DFT results

TaSe4 (P4/mcc); DFT (r2SCAN); DOS(EF) (with SOC) 0.24 per eV per atom
Sn2AlInSr3 (Imm2); DFT (r2SCAN); DOS(EF) (with SOC) 0.28 per eV per atom